First-principles data

* Y7ScO12 (C2/c), electrons: r2SCAN with spin–orbit coupling maximum power factor per unit relaxation time (PF/τ) at 300 K 3.1 ×10¹⁰ W/(m K² s), maximum power factor per unit relaxation time (PF/τ) at 600 K 8.2 ×10¹⁰ W/(m K² s), maximum power factor per unit relaxation time (PF/τ) at 900 K 13 ×10¹⁰ W/(m K² s)